PdBaF4 (I4/mcm, tetragonal) by HSE06 → calculated min. direct gap 3.79 eV, calculated energy gap including spin-orbit interaction 3.76 eV
RaMg2As2O8 (R-3, rhombohedral) by r2SCAN → calculated smallest same-k valence-to-conduction gap with SOC 4.45 eV
TiSi39C40 (Pm), (10-1) surface by r2SCAN (remark: may be polar) → surface formation energy 3.55 J/m2
Au3Ho3Sb4 (I-43d, cubic) by r2SCAN (remark: 4f levels left out) → dE_g/dP -3.3 meV/GPa, calculated dE_g/d ln V 0.29 eV, calculated direct-gap volume deformation potential a_V -1.25 eV, bulk modulus of elasticity 89.3 GPa
Mo2PaCaO8 (I-4, tetragonal) by r2SCAN+U shifted to the HSE06 gap → calculated absorption onset relative to the band gap 0.18 eV, photon energy hν at the 10 per micron onset of direct absorption 2.20 eV, coefficient of direct absorption for 589 nm light 3.3 per μm, ideal PCE at 0.5 μm absorber thickness (direct transitions only) 23.7 %
Bi2Pt2Sr (P4/nmm, tetragonal) by r2SCAN+rVV10 → bare intraband plasma frequency ħω_p 3.95 eV, smallest principal value of unscreened ħω_p 2.30 eV, lowest plasmon frequency 11.86 eV, −Re(ε)/Im(ε) at a wavelength of 633 nm 0.18, fraction of incident sunlight absorbed by an opaque specimen 43 %, T_vis of a 10 nm film 35 %
Ga4Ba3Ge2 (C2/m, monoclinic) by r2SCAN → absorption cross section per particle volume (C_abs/V) for a small sphere immersed in water, 400 to 700 nm 13 μm²/μm³, absorption cross section per particle volume (C_abs/V) for a small sphere immersed in water, 700 to 1350 nm 5.5 μm²/μm³
RhRuNiCr (Pmmm, orthorhombic) by r2SCAN (remark: metallic, and in good metals electrons carry most of the heat) → Pugh ratio (K/G) 1.68, longitudinal sound velocity 5.90 km/s, transverse acoustic velocity 3.40 km/s, Debye-averaged speed of sound 3.77 km/s, T_D 479 K, amorphous limit of the lattice thermal conductivity 1.3 W/m·K
Ir3V (I4/mmm, tetragonal) by r2SCAN → bulk modulus B_0 343 GPa
AgSrTeF (P4/nmm, tetragonal) by PBEsol+SOC → calculated E_g^dir 1.120 eV
Y6Ir2In (Immm) by r2SCAN → mean Bader effective charge Q_B of Y 1.24 e, mean Bader effective charge Q_B of Ir -2.60 e, mean Bader effective charge Q_B of In -2.23 e
Sn2BaGe2 (I4/mmm, tetragonal) by r2SCAN → Bader volume averaged over Ba sites 29.7 Å³, Bader volume averaged over Sn sites 29.7 Å³, Bader volume averaged over Ge sites 27.0 Å³
MgBaTe2 (Pnma, orthorhombic), point defect V_{Mg} by r2SCAN+rVV10 with HSE06 band edges → zero-phonon line for electron capture in charge state -1 1.30 eV
Ga3Co4Mn (R-3m, rhombohedral) by r2SCAN → G 78.7 GPa, Young's modulus of elasticity 204 GPa, Poisson ratio 0.30, crystal density 8.84 g/cm^3, bulk modulus of elasticity 168 GPa, universal elastic anisotropy index 2.3
BaCaInN (Cmcm) by r2SCAN+rVV10 → Bader volume averaged over Ba sites 29.7 Å³, Bader volume averaged over Ca sites 15.0 Å³, Bader volume averaged over In sites 39.7 Å³, Bader volume averaged over N sites 21.4 Å³
Bi6In2Sr5 (120) (Pbam, orthorhombic), terminated by Sr over SrBi by r2SCAN+rVV10 → vacuum work function 3.29 eV
PdN2F3 (C2/m) by r2SCAN+rVV10 and HSE06 → ε_inf 3.30, ε_0 − ε_∞ 0.95, n 1.82, optical anisotropy Δn 0.592, normal-incidence reflectivity from ε_∞ 0.084, electronic polarizability α_e 8.96 Å³ per formula unit
Zn3BeS4 (R3m, rhombohedral) by PBEsol → heat of formation -0.86 eV/atom
A15 Mo by r2SCAN (remark: metallic, and in good metals electrons carry most of the heat) → carrier thermal conductivity at 300 K according to the Wiedemann–Franz law 36 W/m·K, Pugh ratio (K/G) 2.58, longitudinal sound velocity 6.36 km/s, transverse acoustic velocity 3.22 km/s, Debye-averaged speed of sound 3.60 km/s, T_D 427 K, amorphous limit of the lattice thermal conductivity 1.1 W/m·K; vs measured: Mo (Im-3m): transverse speed of sound 3350 m/s, or 3.35 km/s (298 K), Debye temperature 460 K (calorimetric, natural isotopic composition); Mo (bcc, Im-3m): longitudinal speed of sound 6250 m/s
CoSc2 (I4/mcm, tetragonal) by r2SCAN → imaginary part of the interband dielectric function at 3 eV 13, imaginary part of the interband dielectric function at 5 eV 5.5
TlCs4Cl5 (I4, tetragonal) by LDA → lowest ω_opt(Γ) (< 0 if imaginary) 33.58 cm-1
Ni2CoP (I-4, tetragonal) by PBEsol → crystal density 8.18 g/cm^3, DOS at E_F 0.59 per eV per atom
Ni4Ge3Si (P21/m), dilute Pd solute by r2SCAN (remark: it replaces Ni; with a chemical potential of -0.53 eV for the replaced atom) → solution energy E_sol (elemental solute reference) -0.55 eV
FeCo2Ga (Fm-3m), Au substituting for Fe, 1 in 8 by PBEsol → DOS within ~0.4 eV of E_F 0.560 states/eV per atom, spin polarization P close to the Fermi level -20.35 %, maximum local spin moment 2.778 μ_B
TaIr4Sb (I4/mmm) by r2SCAN → crystal density 16.54 g/cm^3, energy relative to competing phases 167 meV atom⁻¹, E_coh per atom 6.94 eV/atom, DOS at E_F 0.58 per eV per atom
WOF3 (P212121) by r2SCAN+U → F_vib including zero-point energy at 50 K 61 meV atom⁻¹, F_vib including zero-point energy at 100 K 58 meV atom⁻¹, F_vib including zero-point energy at 200 K 47 meV atom⁻¹, F_vib including zero-point energy at 298 K 27 meV atom⁻¹, F_vib including zero-point energy at 600 K -71 meV atom⁻¹, F_vib including zero-point energy at 1000 K -257 meV atom⁻¹
FeCo4Ni7 (P-1), (001) surface, 6.0 Å film by PBEsol → surface formation energy 2.43 J/m2
MnTa2O6 (P42/mnm) by r2SCAN+U → G 89 GPa, Young's modulus of elasticity 231 GPa
Au2RhCa8 (C2/m, monoclinic) by r2SCAN → reflectivity (450 nm) 56 %, reflectivity (550 nm) 61 %, reflectivity (633 nm) 64 %, reflectivity (650 nm) 65 %
RhBr3 (C2/m, monoclinic), at 300 K by r2SCAN+rVV10 → single-grain lattice thermal conductivity κ_l (a axis, 100 nm grain) 4.8 W/m·K, phonon thermal conductivity in the b direction inside one 100 nm grain 4.6 W/m·K, κ_L ∥ c (within one 100 nm grain) 1.1 W/m·K
delafossite AgYbO2, at 600 K by r2SCAN → lattice thermal conductivity κ_L 5.5 W/m·K, κ_lat without phonon-isotope scattering 5.5 W/m·K, phonon thermal conductivity κ_ph in grains of size 100 nm 4.2 W/m·K, thermal diffusivity of the lattice 2.2 mm²/s, heat capacity at constant volume (C_v) 2.50 MJ/(m³ K), mode-heat-capacity-weighted average anharmonic linewidth as a percentage of frequency 5.6
MgTiO3 (I4/mcm) by r2SCAN → hole effective mass m_h* in the (001) plane 0.60 m_e